DFT results

Within PET-OMAD-S+D3(BJ) (machine-learned potential), BeTe (P-3m1) is found to have a unit cell volume (Z = 2) of 85.48 Å³.
Ba₄SeS₅ (Cm, #8) was studied in r2SCAN, where its volume of the conventional unit cell equals 605.7 Å³ and its number of formula units Z equals 2.